Simulation summary

NaBO2 (Fd-3m) / DFT-PBE / unit cell volume (Z = 8) 313.3 Å³
alphaII-vanadium oxyphosphate / r2SCAN+rVV10 / unit cell volume 157.6 Å³ / number of atoms in the cell 14
IrGa2 (Fm-3m) / revTPSS / unit cell volume (Z = 4) 200.9 Å³ / volume per atom 16.74 Å³
sodium hydride (NaH) (P63/mmc, No. 194) / DFT-r2SCAN / unit cell volume 55.60 Å³ / number of atoms in the cell 4